SrCaAs2 (space group P-62m) | r²SCAN + SOC (remark: The undoped crystal's own electrons and holes change the coefficient by 10 μV/K or more up to 10¹⁸ per cm³ at 300 K, up to 10¹⁹ at 600 K and up to 10²⁰ at 900 K, and the second set's often at heavier doping and lower temperature too. Those values, of which some even have their sign reversed, hang on the gap, and on giving electrons and holes the same relaxation time. r2SCAN usually makes a gap too narrow. HSE06 gives these bands a gap of 0.57 eV) | carrier concentration n = p in the undoped material at 300 K: 1.5e+17 per cm³ | carrier concentration n = p in the undoped material at 600 K: 5.9e+18 per cm³ | carrier concentration n = p in the undoped material at 900 K: 2.6e+19 per cm³
BiZr2Se6 (space group C2/m) | r²SCAN+rVV10 | N(E_F): 0.29 per eV per atom
film of bcc Nb(100) on hexagonal GaN(10-10) | r²SCAN+rVV10 (remark: this method failed a lab check: work of separation) | work of separation: 2.99 J/m²
TaNO (space group C2/m), -3% uniaxial strain along [001] | r²SCAN | lowest zone-centre optic mode frequency (negative when imaginary): 56.61 cm-1 | ε_∞ (isotropic average): 6.763 | directionally averaged long-wavelength refractive index: 2.601
ErPd2Si (space group Pnma), neutral Si vacancy, Si-rich | r²SCAN | unrelaxed defect formation energy: 2.57 eV | net magnetic moment change without the 4f contribution: 0.0 μB
Zr6Ti4Al3Sb3 (space group P-62m) | r²SCAN | orbital-resolved DOS at E_F for Zr 4d (eV⁻¹ per Zr atom): 0.59 | orbital-resolved DOS at E_F for Ti 3d (eV⁻¹ per Ti atom): 0.97 | orbital-resolved DOS at E_F for Al 3p (eV⁻¹ per Al atom): 0.085 | orbital-resolved DOS at E_F for Sb 5s (eV⁻¹ per Sb atom): 0.004 | orbital-resolved DOS at E_F for Sb 5p (eV⁻¹ per Sb atom): 0.057
MgMoF6 (space group C2/m) | r²SCAN+U+rVV10 | m_e*[100]: 12 m_0
CaPbGa4O8 (space group Imm2) | r²SCAN | ⟨q_Bader⟩(Ca): 1.64 e | ⟨q_Bader⟩(Pb): 1.45 e | ⟨q_Bader⟩(Ga): 1.91 e | ⟨q_Bader⟩(O): -1.34 e
K3NaAg2As2 (space group Pm) | r²SCAN+rVV10 | formation energy from the elements: -0.46 eV per atom
Co8Si (space group I4/mmm) | r²SCAN | D_calc: 8.50 g/cm^3 | atomization energy per atom: 4.75 eV per atom | D(E_F): 0.61 per eV per atom
In3Ga2P3As2 (space group Imm2), (001) plane strained biaxially by +2% | GGA-PBEsol | lowest zone-centre optic mode frequency (negative when imaginary): 49.70 cm-1
GeP4S7 (space group P-3m1) | HSE06+D3 | mean atomic volume: 17.2 Å³ per atom
Ba3PtAl10O20 (space group C2/m) | r²SCAN shifted to the HSE06 gap | direct optical absorption onset E_onset at 1 μm⁻¹: 5.21 eV | calculated E_onset − E_g: 0.59 eV | direct optical absorption onset E_onset at 10 μm⁻¹: 6.46 eV | coefficient of direct absorption for 589 nm light: 0.00 per μm | theoretical maximum power conversion efficiency of a 0.5 μm thick solar cell from direct absorption: 0.0 %
AlSb–InAs1−xSbx (x = 0.3125) heterointerface on a (110) GaSb substrate | HSE06 + SOC (remark: a layer has next to no gap) | conduction band step from AlSb to InAs0.6875Sb0.3125: -1.242 eV | valence band step from InAs0.6875Sb0.3125 to AlSb: -0.150 eV | calculated band gap of AlSb: 1.433 eV | calculated band gap of InAs0.6875Sb0.3125: 0.041 eV
SrUS3 (space group Pnma) | r²SCAN | electric field gradient (EFG) V_zz at strontium nuclei: 4.44 ×10²¹ V/m² | asymmetry parameter of the electric field gradient at Sr: 0.83 | absolute value of the nuclear quadrupole coupling constant of strontium: 32.7 MHz | maximum strontium nuclear quadrupole resonance (NQR) frequency: 5.13 MHz
NaCuZr2F11 (space group P-1), (010) surface, ending in half a plane of CuF2 over F, from the bulk band edges | HSE | surface ionization energy: 9.75 eV
monoclinic InVO4(110) (space group C2/m), outermost layer O, subsurface O and In | r²SCAN | half the trace of the surface stress tensor (tensile positive): 1.9 N/m
Co4PtCu (space group Pmm2) | HSE | calculated energy gap: 0.00 eV
BaLaZnRuO6 (space group P1) | r²SCAN | Curie–Weiss θ: -125 K
NaLiCeBr6 (space group P-31c) | r²SCAN+rVV10 shifted to the HSE06 gap | calculated E_onset − E_g: 0.16 eV | direct optical absorption onset E_onset at 10 μm⁻¹: 2.77 eV | coefficient of direct absorption for 589 nm light: 0.00 per μm | theoretical maximum power conversion efficiency of a 0.5 μm thick solar cell from direct absorption: 8.9 %
CaSi on Cd2SeTe(001) | r²SCAN | interface energy E_int: -0.944 J/m²
Cs3AuTe (space group P21/m) | r²SCAN+rVV10 | n(Cs 5p) per atom summed over filled states: 6.0 | occupied Cs 5p band centre relative to the VBM: -9.82 eV | n(Au 5d) per atom summed over filled states: 9.9 | occupied Au 5d band centre relative to the VBM: -3.32 eV | n(Te 5s) per atom summed over filled states: 1.8 | occupied Te 5s band centre relative to the VBM: -10.11 eV
KLuTa6Cl18 (space group R3) | r²SCAN | formation energy from the elements: -1.75 eV per atom
AsF5 (space group I4/m), (110) surface | r²SCAN+rVV10 | surface formation energy: 0.12 J/m²